Computed values

compound	space group	functional	remark	Pugh ratio (K/G)	longitudinal wave velocity [km s⁻¹]	v_t [km s⁻¹]	average sound speed v_avg [km s⁻¹]	Debye characteristic temperature [K]	κ_L,min [W/m·K]	measured
HfZr2Ni4Bi4	I-42m	r²SCAN	-	1.80	4.25	2.40	2.67	287	0.66	-
C22H24N4O4Zn	P-1, #2	r2SCAN+rVV10	-	2.41	3.78	1.95	2.19	310	0.97	-
LiUO3	R3c	r2SCAN+U	-	1.55	4.76	2.80	3.11	395	1.1	-
Ge2LaMnTi	I-4m2, #119	r²SCAN	metallic, and in good metals electrons carry most of the heat	1.55	5.01	2.95	3.27	357	0.82	-
I6MnSn2	P-31m, #162	r2SCAN+U+rVV10	-	2.04	2.28	1.24	1.38	122	0.23	-
Al2FeSe4	I-4, #82	r²SCAN	-	2.20	4.02	2.14	2.39	245	0.55	-
Pt6Zn5Zr	Cmmm, #65	r²SCAN	metallic, and in good metals electrons carry most of the heat	2.79	4.40	2.17	2.43	295	0.80	-
CoIn3Y8	P63mc, #186	r²SCAN	metallic, and in good metals electrons carry most of the heat	1.71	4.16	2.39	2.65	262	0.55	-
Mn4TaTi	F-43m, #216	r²SCAN	metallic, and in good metals electrons carry most of the heat	1.38	5.30	3.22	3.55	444	1.1	-
Fe2Hf3Sc2	C2/m, #12	r²SCAN	metallic, and in good metals electrons carry most of the heat	2.23	4.09	2.16	2.42	269	0.65	-
Al2NTi6	P-3m1, #164	r²SCAN	metallic, and in good metals electrons carry most of the heat	1.84	7.36	4.13	4.60	554	1.4	-
Sc2NiCu	P4/mmm	r²SCAN	metallic, and in good metals electrons carry most of the heat	2.44	5.49	2.83	3.16	372	0.97	-
Pt6ScTi	P4/mmm, #123	r²SCAN	metallic, and in good metals electrons carry most of the heat	2.19	4.75	2.53	2.83	338	0.88	-
barium germanate	P-62m, #189	r²SCAN	-	2.17	4.41	2.36	2.63	299	0.74	-
MgP2Pt7Sb2	I4/mmm, #139	r²SCAN	metallic, and in good metals electrons carry most of the heat	2.68	4.25	2.12	2.38	269	0.68	-
wurtzite BAs	P63mc	r²SCAN	-	1.01	7.92	5.17	5.66	705	1.8	BAs (zincblende, F-43m): Debye temperature = 800 K
Y2Ru2Ge2C	C2/m	r²SCAN	metallic, and in good metals electrons carry most of the heat	1.96	5.40	2.97	3.31	380	0.94	-
CuFe4Mo	F-43m, #216	r²SCAN	metallic, and in good metals electrons carry most of the heat	1.68	6.01	3.46	3.84	497	1.4	-
CuPd3Sr2	R-3m, #166	r²SCAN	metallic, and in good metals electrons carry most of the heat	2.53	4.04	2.06	2.31	254	0.62	-
Cu2GeS2Te2Zn	C2, #5	r²SCAN	-	2.14	4.46	2.39	2.67	282	0.65	-
Hf2MnSi2	C2/m	r²SCAN	metallic, and in good metals electrons carry most of the heat	1.47	5.28	3.15	3.49	411	1.0	-
ordered Ba0.5Sr0.5Pd2In	P-6m2, #187	r²SCAN	metallic, and in good metals electrons carry most of the heat	2.32	3.29	1.72	1.93	196	0.44	-
lüneburgite (Mg3[BPO4(OH)3]2·6H2O)	-	r2SCAN+rVV10	-	1.52	6.85	4.06	4.49	668	2.1	-
AgAu4Ba2Zn3	P-4m2, #115	r²SCAN	metallic, and in good metals electrons carry most of the heat	4.14	2.98	1.27	1.44	150	0.38	-